Task: estimate the r2SCAN+rVV10 result for a Ti5Si3(0001) [P63/mcm]/W(111) [Im-3m] junction.
Answer: interfacial work of separation 5.55 J/m2, d_min (film–substrate) 2.49 Å and contact potential difference -1.21 eV

Q: What does r2SCAN+rVV10 give for a Pd2B(010) [Pnnm]/HfSiO4(110) [I41/amd] junction (remark: this method failed a lab check: work of separation)?
A: The interfacial work of separation is 1.05 J/m2.